Calculated properties

With r²SCAN, we obtain for a dilute Co solute in SrAg4Sb2 (R-3m) (remark: it replaces Ag) a solution energy at the solubility limit of 1.50 eV, a volume change ΔV of -6.9 Å³ per solute atom and a solute magnetic moment of 1.8 μB.